{"compound": "tetragonal La2Rh3PtSn4", "space_group": "P-4m2, #115", "method": "DFT (r2SCAN)", "absorption of a small sphere in water (400 to 700 nm) [μm²/μm³]": 23, "absorption of a small sphere in water (700 to 1350 nm) [μm²/μm³]": 8.1}
{"compound": "tetragonal SnSiSe", "space_group": "P4/nmm, #129", "method": "DFT-PBEsol", "lowest optical phonon at the zone centre (negative if imaginary) [cm⁻¹]": 27.40}
{"compound": "orthorhombic Sc3Li4Si4", "space_group": "Immm, #71", "method": "PET-OMat-S (machine-learned potential)", "shear modulus (Hill average) [GPa]": 53.93, "Young's modulus (Hill average) [GPa]": 129.5, "Poisson's ratio (Hill average)": 0.201, "longitudinal speed of sound in a polycrystal [km/s]": 7.473, "transverse speed of sound in a polycrystal [km/s]": 4.573, "elastic Debye temperature [K]": 595.4}
{"compound": "monoclinic BaMnO2", "space_group": "C2/c, #15", "method": "DFT (r2SCAN)", "lead of the best altermagnetic order over the best other [meV per magnetic atom]": -11.8}
{"compound": "monoclinic Sr2InMoO6", "space_group": "P21/c, #14", "method": "r2SCAN+U", "electron mass (at 3° from a) [m_e]": 2.8, "electron mass (along b) [m_e]": 2.8, "electron mass (at 3° from the normal to the ab plane) [m_e]": 7.7}
{"compound": "orthorhombic ordered Mg0.5Cd0.5Cu2O3", "space_group": "Pmm2, #25", "method": "hybrid DFT (HSE06)", "transverse speed of sound in a polycrystal [km/s]": 2.783, "elastic Debye temperature [K]": 416.2}
{"compound": "triclinic C12H28Cl2CuN4O2", "space_group": "P-1, #2", "method": "r2SCAN+rVV10", "energy of formation [eV/atom]": -0.27}
{"compound": "orthorhombic ordered Ga0.5Al0.5Br2", "space_group": "Pnna, #52", "method": "r2SCAN+rVV10", "electrons per atom (filled shells, Ga 4s)": 2.0, "band centre from the valence band top (filled shells, Ga 4s) [eV]": -2.50, "electrons per atom (filled shells, Ga 4p)": 0.8, "electrons per atom (filled shells, Al 3p)": 1.6, "electrons per atom (filled shells, Br 4p)": 5.3, "band centre from the valence band top (filled shells, Br 4p) [eV]": -1.88}
{"compound": "orthorhombic Tl2MnF5·H2O", "space_group": "Cmcm, #63", "method": "r2SCAN + spin-orbit coupling", "magnetic anisotropy constant [MJ/m³]": 0.66, "magnetic anisotropy energy [meV per magnetic atom]": 0.63}
{"compound": "Ti6SnN", "space_group": "R-3m", "method": "DFT (r2SCAN)", "states at the Fermi level per eV per atom of its element (Ti 3d)": 0.57, "states at the Fermi level per eV per atom of its element (Sn 5s)": 0.004, "states at the Fermi level per eV per atom of its element (Sn 5p)": 0.051, "states at the Fermi level per eV per atom of its element (N 2p)": 0.031}
{"compound": "rhombohedral CaB2TiO6", "space_group": "R-3c, #167", "method": "HISS+SOC", "volume [Å³/atom]": 10.4}
{"compound": "spinel germanium(IV) nitride", "system": "P_N", "method": "r2SCAN with HSE06 band edges", "remark": "further charges may be stable", "transition level above valence band (0/-2) [eV]": 3.42, "transition level below conduction band (0/-2) [eV]": 0.02}
{"compound": "orthorhombic ScBeB2", "space_group": "Cmcm, #63", "method": "anisotropic Eliashberg theory in PBEsol", "superconducting temperature by anisotropic Eliashberg theory [K]": 0.0}
{"compound": "Mn(SO2)2(AsF6)2", "space_group": "Fdd2", "method": "r2SCAN + spin-orbit coupling", "magnetic anisotropy energy [meV per magnetic atom]": 0.0086}
{"compound": "orthorhombic MgZnGeO4", "space_group": "Cmc21, #36", "method": "MS1", "hole mass (harmonic mean over directions) [m_e]": 1.576}
{"compound": "trigonal RbNaMoF6", "space_group": "P-31c, #163", "method": "r2SCAN+U", "mean Bader charge (Rb) [e]": 0.94, "mean Bader charge (Na) [e]": 0.91, "mean Bader charge (Mo) [e]": 2.62, "mean Bader charge (F) [e]": -0.74}